Calculated properties

According to r²SCAN+rVV10, MgZn₃Te₄ (I4̄2m) has an energy above hull of 14 meV/atom, a cohesive energy of 2.75 eV/atom, a density of 5.16 g/cm³ and a formation energy with spin-orbit coupling of -0.635 eV/atom. At the r²SCAN+U level, Cs₂WF₆ (P3̄m1) shows an energy above hull of 0.0 meV/atom and a density of 5.44 g/cm³. At the r2SCAN level, yttrium thiophosphate (YPS₄) (I4₁/acd) shows an energy above hull of 0.0 meV/atom, a cohesive energy of 4.44 eV/atom and a density of 2.99 g/cm³. According to r²SCAN+U, LiCr(CO₃)(SO₄) (P2₁) has an energy above hull of 64 meV/atom and a density of 2.37 g/cm³. According to r²SCAN+rVV10, Ce₄UO₈S₂ (R3̄m) has an energy above hull of 72 meV/atom, a cohesive energy of 6.89 eV/atom, a density of 6.84 g/cm³ and a formation energy with spin-orbit coupling of -3.416 eV/atom. At the r2SCAN level, DyErAg₂O₄ (P3̄m1) (remark: 4f levels left out) shows an energy above hull of 2 meV/atom and a density of 7.80 g/cm³. According to r²SCAN+rVV10, CsAs₂Se₃ (Pnma) has an energy above hull of 0.0 meV/atom, a cohesive energy of 3.06 eV/atom and a density of 4.69 g/cm³. At the r²SCAN+rVV10 level, FrCmS₂ (R3̄m) shows an energy above hull of 0.0 meV/atom, a density of 7.22 g/cm³, a net moment of 0.00 μB per formula unit and a formation energy with spin-orbit coupling of -1.998 eV/atom. According to r²SCAN+rVV10, C₃₀H₄₆ (P1̄) has an energy above hull of 60 meV/atom, a cohesive energy of 4.59 eV/atom and a density of 1.17 g/cm³. At the r²SCAN+rVV10 level, NaLiPbBr₄ (Imma) shows an energy above hull of 33 meV/atom, a cohesive energy of 3.11 eV/atom, a density of 4.41 g/cm³ and a formation energy with spin-orbit coupling of -1.387 eV/atom. At the r²SCAN+rVV10 level, CsYBeTe3 (Cmcm) shows an energy above hull of 24 meV/atom, a cohesive energy of 4.00 eV/atom, a density of 4.90 g/cm³ and a formation energy with spin-orbit coupling of -1.236 eV/atom. According to r2SCAN, bismuth dioxide (BiO₂) (Pnna) has an energy above hull of 1 meV/atom, a cohesive energy of 3.75 eV/atom, a density of 8.96 g/cm³ and a formation energy with spin-orbit coupling of -0.940 eV/atom.